- Ba2 Ca2 Rh1 in C2/m: r2SCAN+rVV10 shear elastic modulus 7.9 GPa, modulus of elasticity in tension 19.9 GPa, Poisson's ratio 0.27, theoretical density 3.60 g/cm³, K 13.7 GPa, universal elastic anisotropy index 1.6
- Ge6 Nb2 Ta1 in C222: MACE-MPA-0 (machine-learned potential) (remark: without LO-TO splitting) maximum zone-center phonon frequency (no LO-TO splitting) 249 cm^-1
- antipolar orthorhombic zirconia, Al_Zr defect, at the chemical potential limit most favorable to the defect: r2SCAN with HSE06 band edges defect formation energy at mid-gap 1.54 eV
- hexagonal zinc telluride in P63mc, F_Te defect, at the chemical potential limit most favorable to the defect: r2SCAN+rVV10 with HSE06 band edges defect formation energy of the +1 charge state for EF at the valence band edge 0.85 eV, defect formation energy of the 0 charge state for EF at the valence band edge 2.58 eV, defect formation energy of the -1 charge state for EF at the valence band edge 3.28 eV
- Ca1 Pb2 Sr1 Te4 in P2/m: HSE06 computed Eg 2.07 eV
- Co1 Fe3 Ta2 in P63/mmc: MACE-MPA-0 (machine-learned potential) frequency of the lowest Γ-point optical mode (negative values denote imaginary frequencies) 59.40 cm^-1
- Ag2 P4 Sr3 Zn2 in P-3m1, Sb_P defect (3-fold site), substitution level 1/12: HSE06 substitution energy 0.55 eV
- Br6 Pb1 Tl1 V1 in P312: r2SCAN+U+rVV10 hole effective density of states (Nv) at room temperature 2.7e+20 cm^-3, energy separation to the next valence band of the same spin 0.09 eV, magnitude of the VBM offset between spin channels 0.24 eV